Simulation summary

Calculations on Cr(110) bonded to TiC(110) (rock salt structure) with r2SCAN+rVV10 yield an interfacial distance of 1.41 Å.
With r2SCAN meta-GGA, we obtain for CrFe11La [#44] an abs(C_Q) for Cr of 10.3 MHz and a highest-frequency Cr NQR line of 5.65 MHz.
Calculations on MgSnF6 [R-3] with r2SCAN meta-GGA yield a lowest ω_opt(Γ) (< 0 if imaginary) of 110.7 1/cm.
With r2SCAN+SOC, we obtain for CsMnP [#129] a MAE/V of 0.38 MJ/m³.
With r2SCAN meta-GGA, we obtain for La2NiAl [R3m] (remark: metallic, and in good metals electrons carry most of the heat) a Pugh's ductility index (B/G) of 1.37, a compressional wave velocity of 3.12 km/s, a transverse elastic wave velocity v_t of 1.90 km/s, an average acoustic velocity of 2.10 km/s, a Debye temp. of 215 K and a κ_L,min of 0.46 W/m·K.
With r2SCAN, with independent particles, we obtain for ZrNi4Pt [F-43m] a film extinction coefficient at 365 nm of 3.02 and a film n at 365 nm of 2.80.
Calculations on CN5Ti6 [#12] with r2SCAN meta-GGA yield a Ti 3d electron count per atom (filled states) of 2.5, a mean energy of the filled titanium 3d states measured from the Fermi level of -4.06 eV, a C 2p electron count per atom (filled states) of 3.4, a mean energy of the filled carbon 2p states measured from the Fermi level of -4.18 eV, a N 2p electron count per atom (filled states) of 4.2 and a mean energy of the filled nitrogen 2p states measured from the Fermi level of -5.34 eV.
Calculations on the Si-Y pair (Si_{Hf}–Y_{Hf}) in baddeleyite-type hafnium oxide with HSE06 hybrid DFT (remark: some electrons of Si_Hf–Y_Hf(-2) may be the host's own; some electrons of Si_Hf–Y_Hf(-3) may be the host's own) yield a triple acceptor level (-3/-2) above E_v of 5.23 eV and a triple acceptor level (-3/-2) below E_c of 0.46 eV.
Calculations on AgIrLa2 [#62] with r2SCAN meta-GGA yield a La 5d electron count per atom (filled states) of 2.2, a mean energy of the filled lanthanum 5d states measured from the Fermi level of -2.19 eV, a La 4f electron count per atom (filled states) of 0.2, a mean energy of the filled lanthanum 4f states measured from the Fermi level of -2.11 eV, an Ir 5d electron count per atom (filled states) of 8.0 and a mean energy of the filled iridium 5d states measured from the Fermi level of -2.56 eV.
With r2SCAN with HSE06 band edges, we obtain for a Ga atom occupying a Ti lattice site (Ga_{Ti}) in brookite titanium dioxide (growth conditions giving the lowest defect formation energy) a ΔH_f (E_F = E_VBM + E_g/2) of 0.70 eV.
Calculations on AsPt5Sc [#123] with r2SCAN meta-GGA yield a calculated bandgap of 0.0 eV.
With r2SCAN meta-GGA, we obtain for Mg3In2Ga [Cmmm] an In 5s electron count per atom (filled states) of 1.4, a mean energy of the filled indium 5s states measured from the Fermi level of -5.47 eV, an In 5p electron count per atom (filled states) of 2.8, a mean energy of the filled indium 5p states measured from the Fermi level of -3.07 eV, a Ga 4s electron count per atom (filled states) of 1.5 and a mean energy of the filled gallium 4s states measured from the Fermi level of -5.86 eV.
Calculations on LaO7TaY2 [#63] with r2SCAN shifted to the HSE06 gap yield a direct absorption onset at α = 1 μm⁻¹ of 5.64 eV, a calculated blueshift of the absorption onset from the bandgap of 0.32 eV, a direct absorption onset at α = 10 μm⁻¹ of 6.03 eV, a direct-transition absorption coefficient α(589 nm) of 0.00 per μm and an ideal solar cell efficiency η (thickness L = 0.5 μm, direct absorption) of 0.0 %.
Calculations on a-(SnO2)0.579(ZnO)0.328(In2O3)0.093 with r2SCAN+rVV10 (remark: a learned potential made the glass) yield a density d of 6.45 g/cm^3.
With r2SCAN+SOC, we obtain for holes in Hg3S2Te [#9] (remark: The undoped crystal's own electrons and holes change the coefficient by 10 μV/K or more up to 10¹⁹ per cm³ at 300 K, up to 10²⁰ at 600 K and up to 10²⁰ at 900 K, and the second set's often at heavier doping and lower temperature too. Those values, of which some even have their sign reversed, hang on the gap, and on giving electrons and holes the same relaxation time. r2SCAN usually makes a gap too narrow) a maximum PF/τ at 300 K of 7.7 ×10¹⁰ W/(m K² s), a maximum PF/τ at 600 K of 23 ×10¹⁰ W/(m K² s) and a maximum PF/τ at 900 K of 37 ×10¹⁰ W/(m K² s).
With r2SCAN meta-GGA, we obtain for AgZnPO4 (silver zinc phosphate) [#82] a bulk modulus B of 82 GPa.